rock-salt MnO / RPBE (remark: not the ground state) / unit cell volume (Z = 4): 93.11 Å³
Hf4Se4Te3S [P3m1] / rVV10 / unit cell volume: 334.0 Å³ / number of formula units Z: 1